With DFT-HSE06, we obtain for intermetallic Pt5Ga (space group C2/m, No. 12) a theoretical Eg of 0.00 eV. With DFT-HSE06, we obtain for magnesium cadmium copper oxide (MgCd2Cu2O5) (space group Cm, No. 8) (remark: not the ground state; doubtful) a theoretical Eg of 1.69 eV. Calculations on CdGa2S2Se2 (space group P1, No. 1) with DFT-HSE06 yield a theoretical Eg of 2.72 eV. As measured, CdGa2S2Se2 (phase not stated) has a band gap of 2.67 eV (300 K, direct, absorption). With DFT-HSE06, we obtain for cesium thallium molybdenum fluoride (Cs2TlMo3F12) (space group C2/m, No. 12) a theoretical Eg of 3.33 eV.